First-principles data

r²SCAN run on SmRhBi (Pnma) finished: colour CIELAB (L*) = 71, colour CIELAB (a*) = 1, colour CIELAB (b*) = -1, colour CIELAB (C*) = 1
PET-OMat-S (machine-learned potential) run on Y10PN (P2/m) (remark: without LO-TO splitting) finished: top optical phonon = 372 cm⁻¹
r²SCAN+rVV10 run on TaOI3 (C2/m) finished: shear modulus = 16 GPa, Young's modulus = 40 GPa
r²SCAN+U+rVV10 run on FeC6O4Cl2·3H2O (C2/c) finished: electron density of states mass = 4.0 m_e, effective density of conduction states at 300 K = 2e+20 per cm³, distance to the next conduction band of its spin = 0.00 eV, distance to the conduction bottom of the other spin = 0.06 eV, hole mass = 7.7 m_e, hole density of states mass = 7.5 m_e